Calculated properties

Ge3Te4S2 (Fdd2) (temperature: 300) was studied in r2SCAN, where its largest principal value of the r2SCAN BTE lattice thermal conductivity tensor at 300 K equals 0.40 W m⁻¹ K⁻¹, its lattice contribution to the thermal conductivity at 300 K (directional average, single isotope per element, r2SCAN + BTE) equals 0.30 W m⁻¹ K⁻¹, its proportion of heat-carrying phonon scattering due to four-phonon interactions in an r2SCAN BTE calculation at 300 K equals 23.3 %, its phonon mean free path at which the normalized cumulative κL reaches 0.5 (BTE with r2SCAN, T = 300 K) equals 6.7 nm, its r2SCAN phonon thermal conductivity in the a direction at 300 K from Boltzmann transport theory equals 0.27 W m⁻¹ K⁻¹ and its b-axis κl at T = 300 K obtained by solving the BTE with the r²SCAN functional equals 0.40 W m⁻¹ K⁻¹.